| formula | theory | remark | result | measured |
|---|---|---|---|---|
| cubic calcium sulfide (100)/monoclinic zirconia (111) | r2SCAN+rVV10 with HSE06 band edges | - | ΔE_v (CaS relative to ZrO2) 1.98 eV; ΔE_c (CaS relative to ZrO2) 0.176 eV | - |
| cubic sodium hydride (100)/hexagonal CaIn2P2 (0001) | r2SCAN+rVV10 with HSE06 band edges | - | ΔE_v (NaH relative to CaIn2P2) -2.59 eV; ΔE_c (NaH relative to CaIn2P2) 1.16 eV | - |
| cubic silicon (100)/tetragonal Na2HgO2 (001) | r2SCAN+rVV10 with HSE06 band edges | - | ΔE_v (Si relative to Na2HgO2) 1.28 eV; ΔE_c (Si relative to Na2HgO2) -0.39 eV | - |
| tetragonal tin dioxide (100)/tetragonal Na2HgO2 (001) | r2SCAN+rVV10 with HSE06 band edges | - | ΔE_v (SnO2 relative to Na2HgO2) -2.59 eV; ΔE_c (SnO2 relative to Na2HgO2) -2.52 eV | - |
| tetragonal Ba2ZrO4 (001)/tetragonal tin dioxide (110) | r2SCAN+rVV10 with HSE06 band edges | - | ΔE_v (Ba2ZrO4 relative to SnO2) 1.87 eV; ΔE_c (Ba2ZrO4 relative to SnO2) 3.62 eV | - |
| Fm-3m GeTe(110) on F-43m ZnTe(110) | r2SCAN+rVV10 with HSE06 band edges | - | ΔE_v (GeTe relative to ZnTe) 0.60 eV; ΔE_c (GeTe relative to ZnTe) -1.15 eV | - |
| orthorhombic lead zirconate (001)/rhombohedral barium titanate (11-20) | r2SCAN+rVV10 with HSE06 band edges | - | ΔE_v (PbZrO3 relative to BaTiO3) 1.91 eV; ΔE_c (PbZrO3 relative to BaTiO3) 1.78 eV | - |
| monoclinic niobium pentoxide (111)/monoclinic scandium tantalate (010) | r2SCAN+rVV10 with HSE06 band edges | - | ΔE_v (Nb2O5 relative to ScTaO4) 0.09 eV; ΔE_c (Nb2O5 relative to ScTaO4) -1.59 eV | - |
| F-43m BN(110) on Pnnm PtO2(100), fit 2 | r2SCAN+rVV10 with HSE06 band edges | - | ΔE_v (BN relative to PtO2) -0.282 eV; ΔE_c (BN relative to PtO2) 3.40 eV | - |
| orthorhombic AlInN2 (010) [wurtzite (10-10)]/orthorhombic AlGaN2 (100) [wurtzite (11-20)] | r2SCAN+rVV10 with HSE06 band edges | - | ΔE_v (AlInN2 relative to AlGaN2) 0.68 eV; ΔE_c (AlInN2 relative to AlGaN2) -1.19 eV | - |
| tetragonal cadmium germanium arsenide (101)/tetragonal cadmium tin phosphide (101), fit 2 | r2SCAN+rVV10 with HSE06 band edges | not checked against measurements | ΔE_v (CdGeAs2 relative to CdSnP2) 0.44 eV; ΔE_c (CdGeAs2 relative to CdSnP2) -0.31 eV | - |
| orthorhombic strontium zirconate (010)/orthorhombic Sr3Sn2O7 (100) | r2SCAN+rVV10 with HSE06 band edges | - | ΔE_v (SrZrO3 relative to Sr3Sn2O7) 0.0198 eV; ΔE_c (SrZrO3 relative to Sr3Sn2O7) 1.19 eV | - |
| orthorhombic barium iodide (001)/rhombohedral gallium oxide (10-11) | r2SCAN+rVV10 with HSE06 band edges | - | ΔE_v (BaI2 relative to Ga2O3) 2.70 eV; ΔE_c (BaI2 relative to Ga2O3) 1.96 eV | - |
| tetragonal Cu2HgSiTe4 (110)/cubic cesium hexachlorostannate (110) | r2SCAN+rVV10 with HSE06 band edges | - | ΔE_v (Cu2HgSiTe4 relative to Cs2SnCl6) 3.46 eV; ΔE_c (Cu2HgSiTe4 relative to Cs2SnCl6) 0.232 eV | - |
| cubic cadmium oxide (100)/indium monoselenide (0001) [P-6m2] | r2SCAN+rVV10 with HSE06 band edges | - | ΔE_v (CdO relative to InSe) 0.23 eV; ΔE_c (CdO relative to InSe) 0.01 eV | - |
| monoclinic bismuth diselenide (10-1)/tetragonal digallium pentatelluride (100) | r2SCAN+rVV10 with HSE06 band edges | - | ΔE_v (BiSe2 relative to Ga2Te5) 0.149 eV; ΔE_c (BiSe2 relative to Ga2Te5) -0.402 eV | - |
| tetragonal PrSF (001)/tetragonal AlInAs2 (100) [zincblende (110)] | r2SCAN+rVV10 with HSE06 band edges | 4f levels left out | ΔE_v (PrSF relative to AlInAs2) -2.14 eV; ΔE_c (PrSF relative to AlInAs2) -1.47 eV | - |
| tetragonal BaHfN2 (001)/cubic magnesium aluminate (100) | r2SCAN+rVV10 with HSE06 band edges | - | ΔE_v (BaHfN2 relative to MgAl2O4) 3.46 eV; ΔE_c (BaHfN2 relative to MgAl2O4) -1.66 eV | - |
| tetragonal copper gallium telluride (110)/tetragonal InGaAs2 (112) [zincblende (110)], fit 2 | r2SCAN+rVV10 with dielectric-dependent hybrid r2SCAN band edges | not checked against measurements | ΔE_v (CuGaTe2 relative to InGaAs2) 0.25 eV; ΔE_c (CuGaTe2 relative to InGaAs2) 0.79 eV | - |
| cubic aluminum arsenide (110)/cubic germanium (110), fit 2 | hybrid DFT (HSE06) | this method missed its lab check | ΔE_v (AlAs relative to Ge) -1.13 eV; ΔE_c (AlAs relative to Ge) 0.13 eV | the interface of Ge with AlAs: valence band offset 0.95 eV (Ge's edge is the higher), conduction band offset 0.55 eV (AlAs's edge is the higher, 300 K) |
| cubic copper niobium sulfide (110)/cubic sodium oxide (110) | r2SCAN+rVV10 with HSE06 band edges | - | ΔE_v (Cu3NbS4 relative to Na2O) 0.32 eV; ΔE_c (Cu3NbS4 relative to Na2O) -0.70 eV | - |
| F-43m GaP(110) on P21/m Bi2In4S9(100) | r2SCAN+rVV10 with HSE06 band edges | - | ΔE_v (GaP relative to Bi2In4S9) 2.04 eV; ΔE_c (GaP relative to Bi2In4S9) 1.95 eV | - |
| P-4m2 AlInAs2(100) [zincblende (110)] on Pca21 ZrO2(110) | r2SCAN+rVV10 with HSE06 band edges | - | ΔE_v (AlInAs2 relative to ZrO2) 3.42 eV; ΔE_c (AlInAs2 relative to ZrO2) -0.68 eV | - |
| C2/m Al2O3(100) on R3m InSe(0001) | r2SCAN+rVV10 with HSE06 band edges | - | ΔE_v (Al2O3 relative to InSe) -2.22 eV; ΔE_c (Al2O3 relative to InSe) 3.30 eV | - |